Task: estimate the HSE06 result for LiNaFrP (Pmn2<sub>1</sub>).
Answer: volume of the conventional unit cell (8 atoms) 235.0 Å³

Task: estimate the SOGGA result for BiGa<sub>4</sub>As<sub>3</sub> (P-43m).
Answer: cell volume 195.7 Å³ and number of formula units Z 1

Task: estimate the PET-OMAD-S (machine-learned potential) result for AlScN<sub>2</sub> (C2).
Answer: unit cell volume 235.4 Å³ and number of formula units Z 6

Task: estimate the LDA result for HgPb<sub>2</sub>H<sub>6</sub> (I4/mmm).
Answer: volume of the unit cell 210.4 Å³ and number of formula units Z 2